## Ta2Ni9Cu (P4/mmm)
r2SCAN results
ΔE$_{hull}$: 14 meV/atom
cohesive energy (E$_{coh}$): 5.35 eV/atom
total DOS at the Fermi energy: 0.44 per eV per atom
band value of the electronic specific heat coefficient: 12.6 mJ/(mol K²)
D$_{calc}$: 11.41 g cm⁻³
formation energy with SOC: -0.217 eV/atom

## Y5Co2Cu (I4/mcm)
r2SCAN results
ΔE$_{hull}$: 54 meV/atom
cohesive energy (E$_{coh}$): 4.31 eV/atom
total DOS at the Fermi energy: 0.87 per eV per atom
band value of the electronic specific heat coefficient: 16.48 mJ/(mol K²)
D$_{calc}$: 5.52 g cm⁻³

## Mg16Al12P (R3m)
r2SCAN results
ΔE$_{hull}$: 83 meV/atom
cohesive energy (E$_{coh}$): 2.55 eV/atom
total DOS at the Fermi energy: 0.36 per eV per atom
band value of the electronic specific heat coefficient: 24.6 mJ/(mol K²)
D$_{calc}$: 2.18 g cm⁻³

## Hf$_4$Co$_2$Bi$_5$ (P2/m)
r²SCAN+rVV10 results
ΔE$_{hull}$: 143 meV/atom
cohesive energy (E$_{coh}$): 4.65 eV/atom
total DOS at the Fermi energy: 0.45 per eV per atom
band value of the electronic specific heat coefficient: 11.6 mJ/(mol K²)
D$_{calc}$: 10.55 g cm⁻³
formation energy with SOC: -0.141 eV/atom

## YMn2Al9 (P6/mmm)
r2SCAN results
ΔE$_{hull}$: 125 meV/atom
cohesive energy (E$_{coh}$): 3.76 eV/atom
total DOS at the Fermi energy: 0.34 per eV per atom
band value of the electronic specific heat coefficient: 9.6 mJ/(mol K²)
D$_{calc}$: 3.74 g cm⁻³

## Y3Ir2Pd (Cmmm)
r2SCAN results
ΔE$_{hull}$: 7 meV/atom
cohesive energy (E$_{coh}$): 6.01 eV/atom
total DOS at the Fermi energy: 0.38 per eV per atom
band value of the electronic specific heat coefficient: 5.34 mJ/(mol K²)
D$_{calc}$: 10.3 g cm⁻³
formation energy with SOC: -0.875 eV/atom

## CrTeS (F$\bar{4}$3m)
r2SCAN results
ΔE$_{hull}$: 125 meV/atom
cohesive energy (E$_{coh}$): 3.49 eV/atom
total DOS at the Fermi energy: 0.53 per eV per atom
band value of the electronic specific heat coefficient: 3.75 mJ/(mol K²)
D$_{calc}$: 5.18 g cm⁻³
formation energy with SOC: -0.587 eV/atom

## NaSc3Cl8 (#166)
r²SCAN+rVV10 results
ΔE$_{hull}$: 20 meV/atom
cohesive energy (E$_{coh}$): 4.34 eV/atom
total DOS at the Fermi energy: 0.25 per eV per atom
band value of the electronic specific heat coefficient: 7.1 mJ/(mol K²)
D$_{calc}$: 2.59 g cm⁻³

## FeIr3 (I4/mmm)
r2SCAN results
ΔE$_{hull}$: 16 meV/atom
cohesive energy (E$_{coh}$): 6.61 eV/atom
total DOS at the Fermi energy: 0.62 per eV per atom
band value of the electronic specific heat coefficient: 5.84 mJ/(mol K²)
D$_{calc}$: 19.05 g cm⁻³
formation energy with SOC: -0.101 eV/atom
observed: FeIr3 (chengdeite, Pm-3m): density 19.3 g/cm³ (X-ray density)

## Sr$_2$Pd$_3$Ga$_4$Si (P$\bar{4}$m2)
r2SCAN results
ΔE$_{hull}$: 69 meV/atom
cohesive energy (E$_{coh}$): 3.84 eV/atom
total DOS at the Fermi energy: 0.46 per eV per atom
band value of the electronic specific heat coefficient: 10.9 mJ/(mol K²)
D$_{calc}$: 6.72 g cm⁻³

## Mg3IrCu2In3 (P-62m)
r2SCAN results
ΔE$_{hull}$: 73 meV/atom
cohesive energy (E$_{coh}$): 3.19 eV/atom
total DOS at the Fermi energy: 0.31 per eV per atom
band value of the electronic specific heat coefficient: 6.66 mJ/(mol K²)
D$_{calc}$: 7.59 g cm⁻³
formation energy with SOC: -0.157 eV/atom

## LaNiCuIn$_5$ (Imm2)
r2SCAN results
ΔE$_{hull}$: 48 meV/atom
cohesive energy (E$_{coh}$): 3.40 eV/atom
total DOS at the Fermi energy: 0.37 per eV per atom
band value of the electronic specific heat coefficient: 6.88 mJ/(mol K²)
D$_{calc}$: 7.94 g cm⁻³

## Ba$_3$ZrRuO$_7$ (I4mm)
r2SCAN results
ΔE$_{hull}$: 22 meV/atom
cohesive energy (E$_{coh}$): 5.98 eV/atom
total DOS at the Fermi energy: 0.14 per eV per atom
band value of the electronic specific heat coefficient: 4.0 mJ/(mol K²)
D$_{calc}$: 6.50 g cm⁻³

## β-Pt$_2$Si
r2SCAN results
ΔE$_{hull}$: 122 meV/atom
cohesive energy (E$_{coh}$): 5.99 eV/atom
total DOS at the Fermi energy: 0.18 per eV per atom
band value of the electronic specific heat coefficient: 1.29 mJ/(mol K²)
D$_{calc}$: 15.9 g cm⁻³
formation energy with SOC: -0.602 eV/atom
observed: density 16.271 g/cm³ (β, Fe2P type, X-ray density); Pt2Si (I4/mmm): formation enthalpy -213 kJ/mol (298 K)

## Nb$_2$Ni$_2$In (P4/mbm)
r2SCAN results
ΔE$_{hull}$: 79 meV/atom
cohesive energy (E$_{coh}$): 5.09 eV/atom
total DOS at the Fermi energy: 0.68 per eV per atom
band value of the electronic specific heat coefficient: 8.05 mJ/(mol K²)
D$_{calc}$: 8.99 g cm⁻³

## Ba$_3$PuSb$_2$O$_9$ (P$\bar{3}$m1)
r2SCAN results
ΔE$_{hull}$: 72 meV/atom
cohesive energy (E$_{coh}$): 5.24 eV/atom
total DOS at the Fermi energy: 0.15 per eV per atom
band value of the electronic specific heat coefficient: 5.1 mJ/(mol K²)
D$_{calc}$: 7.35 g cm⁻³
formation energy with SOC: -2.567 eV/atom